Simulation summary

Formula, Symmetry, Method, Volume of the conventional unit cell (hexagonal axes) [Å³], Number of atoms in the cell
Ti3C2, R-3m, TM, 179.4, 15